First-principles data

1. Mg2TeSe (I-42d), F on Te's site: r2SCAN+rVV10 with HSE06 band edges E(1+/0) - E_VBM 2.46 eV, E_CBM - E(1+/0) 0.81 eV, E(0/1−) - E_VBM 2.62 eV, E_CBM - E(0/1−) 0.65 eV
2. tetragonal CsRbSr2As2 (P4mm): r2SCAN+rVV10 energy separation between the two highest valence bands 0.11 eV
3. tetragonal ordered In0.5Ga0.5Sn (P4/mmm): r²SCAN real dielectric function ε1(633 nm) -41, ε″(633 nm) 25
4. monoclinic Mg3Mn4S8 (C2/m): r²SCAN N(EF) 0.17 per eV per atom
5. triclinic Mn3ScO6 (P1): HSE06 calculated VBM–CBM gap 1.9 eV
6. monoclinic ordered Sr3In1.5Al0.5 (P21/m): r²SCAN heat of formation -0.4 eV atom⁻¹
7. tetragonal NbOCl3 (P-421m): r2SCAN+rVV10 highest lattice vibrational frequency 941 1/cm, highest Γ-point LO phonon wavenumber 869 1/cm, mean vibrational frequency 240 1/cm, TD derived from the average phonon frequency 461 K, width of the largest phonon bandgap 200 1/cm, phonon zero-point energy EZP 44.7 meV/atom
8. PdHg (P213): r²SCAN ωp 5.15 eV, rms electron group velocity at EF 6.85 ×10⁵ m/s, ρ·λ 13.4 ×10⁻¹⁶ Ω m²
9. tetragonal BeSe (P42/mnm): r²SCAN hull distance 62 meV/atom, cohesion energy 4.04 eV atom⁻¹, crystal density 4.06 g cm⁻³ [expt.: BeSe (F-43m): cohesive energy 725 kJ/mol, or 3.76 eV per atom (heats of formation), density 4.32 g/cm³]
10. YPt2Zn (Pnma): r²SCAN average QTAIM atomic volume of Y 14.4 Å^3, average QTAIM atomic volume of Pt 22.8 Å^3, average QTAIM atomic volume of Zn 11.8 Å^3
11. monoclinic NaCo2Mo2O10H3 (C2/m): HSE06 maximum absolute site-projected moment within Co spheres 2.63 μB
12. orthorhombic K2CuVS4 (Fddd): r2SCAN+rVV10 phonon free energy Fph(50 K) 37 meV/atom, phonon free energy Fph(100 K) 33 meV/atom, phonon free energy Fph(200 K) 14 meV/atom, phonon free energy Fph(298 K) -15 meV/atom, phonon free energy Fph(600 K) -145 meV/atom, phonon free energy Fph(1000 K) -376 meV/atom